r²SCAN with spin–orbit coupling gives MnNi9Zn2 (P4/mmm) a spin magnetisation of 0.69 T.

r²SCAN with spin–orbit coupling gives CrMn2CoN (P4/mmm) a spin magnetisation of 1.06 T.

r²SCAN with spin–orbit coupling gives VFe4Ir (C2/m) a spin magnetisation of 1.48 T.

r²SCAN with spin–orbit coupling gives Ni2Cu (Cmcm) a spin magnetisation of 0.41 T.

r²SCAN with spin–orbit coupling gives TlGd(PO4)2 (I-4m2) a spin magnetisation of 0.56 T.

r²SCAN with spin–orbit coupling gives NiPd2Cu (P4/mmm) a spin magnetisation of 0.31 T.

r²SCAN with spin–orbit coupling predicts that NaTl2GdF6 (I4/m) has a spin magnetisation of 0.47 T.

r²SCAN with spin–orbit coupling gives VFeZn2 (I4/mmm) a spin magnetisation of 0.21 T.

r²SCAN with spin–orbit coupling predicts that VPt5Ge (P4/mmm) has a spin magnetisation of 0.14 T.

r²SCAN with spin–orbit coupling predicts that Zn2Cr3O8 (P-1) has a spin magnetisation of 0.51 T.

r²SCAN with spin–orbit coupling predicts that Ru2VGe (Fm-3m) has a spin magnetisation of 0.22 T.

r²SCAN with spin–orbit coupling gives Ac2MgVO6 (R-3) a spin magnetisation of 0.09 T.